Computed values

* CdSO4·H2O in P21/c, no. 14: r2SCAN+rVV10 volume of the conventional unit cell (36 atoms) 378.7 Å³
* IrMn$_{3}$Sc$_{2}$ in P6$_{3}$/mmc, #194: r2SCAN volume of the conventional unit cell 197.0 Å³, number of formula units Z 2
* Rh$_{2}$Nb$_{6}$Ti in C2/m, #12: r2SCAN volume of the conventional unit cell (18 atoms) 302.8 Å³, volume per atom 16.82 Å³
* PtCu in Pmma, #51: EAM (force field) (remark: doubtful: it relaxed to a cell whose proportions differ from the given one's by over 8%) volume of the conventional unit cell 50.85 Å³, number of formula units Z 2